DFT results

Ba3HfZr2P6 (space group C2/m)
functional: SevenNet-0 (machine-learned potential)
unit cell volume (24 atoms): 617.3 Å³

MnCdTe₂ (space group Pmn2₁, #31)
functional: PBEsol
remark: not the ground state
unit cell volume (8 atoms): 258.0 Å³

Mg₂Pb₂SSe₃ (space group P4mm, #99)
functional: PBEsol
unit cell volume: 192.2 Å³
number of formula units Z: 1

Ag₂MgSiSe₄ (space group I4̄2m, #121)
functional: PET-OMAD-S (machine-learned potential)
volume of the unit cell (Z = 2): 392.7 Å³

Y8Cu3Au3Zn2 (space group I4/mmm)
functional: MACE-MPA-0 (machine-learned potential)
unit cell volume (Z = 2): 724.2 Å³
volume per atom: 22.63 Å³

chalcopyrite cadmium germanium phosphide (space group I4̄2d, #122)
functional: PET-OMAD-S (machine-learned potential)
conventional cell volume (16 atoms): 353.9 Å³

TiHfGe₂ (space group Pmma, #51)
functional: PBEsol
volume of the unit cell: 135.7 Å³
number of formula units Z: 2

Co₂MoTi₃ (space group Cmmm, #65)
functional: EAM (force field)
volume of the unit cell (Z = 4): 365.0 Å³

L11 CuNi
functional: PBEsol
unit-cell volume (hexagonal axes): 64.42 Å³
number of formula units Z: 3

pyrochlore neodymium iridate
functional: r2SCAN
volume of the conventional unit cell: 1123 Å³
number of formula units Z: 8
volume per atom: 12.76 Å³

ThBaF₆ (space group Fm3̄m, #225)
functional: HSE06
volume of the unit cell (Z = 4): 902.9 Å³
volume per atom: 28.22 Å³

In₂AuIrLi₄ (space group P6̄m2, #187)
functional: HSE06
unit-cell volume: 144.3 Å³
number of formula units Z: 1

ReW (space group P4/nmm, #129)
functional: PBEsol
cell volume: 60.80 Å³
number of formula units Z: 2
volume per atom: 15.20 Å³

PdSr₂ (space group Fm3̄m, #225)
functional: r2SCAN
unit cell volume: 415.7 Å³
number of atoms in the cell: 12

Ga₂NBr (space group P6̄m2, #187)
functional: LDA
volume of the unit cell: 162.3 Å³
number of formula units Z: 2

Mg₃S₂Se (space group Cm, #8)
functional: r2SCAN
volume of the conventional unit cell: 569.4 Å³
number of formula units Z: 4

Co₂MgLa (space group Pmma, #51)
functional: PBEsol
unit cell volume (Z = 2): 149.8 Å³

AlZnCu₄ (space group Amm2, #38)
functional: r2SCAN
unit cell volume (12 atoms): 146.3 Å³

AgNi₈Sc₃ (space group R3m, #160)
functional: r2SCAN
unit cell volume (hexagonal axes): 473.8 Å³
number of formula units Z: 3
volume per atom: 13.16 Å³

NaHg2SI (space group P4/mmm)
functional: WC
volume of the conventional unit cell (5 atoms): 146.9 Å³

Ag2CdSnBr6 (space group R3)
functional: AM05
unit-cell volume (hexagonal axes, 30 atoms): 872.9 Å³

MgCd5Hg2Se8 (space group Cm)
functional: HSE06
volume of the unit cell: 920.7 Å³
number of formula units Z: 2

Ga2Al4N3P3 (space group Cm)
functional: PBEsol
unit cell volume: 360.2 Å³
number of formula units Z: 2

Pd₃Sb₂Se₂ (space group C2/m, #12)
functional: r2SCAN
volume of the unit cell: 593.6 Å³
number of atoms in the cell: 28
volume per atom: 21.20 Å³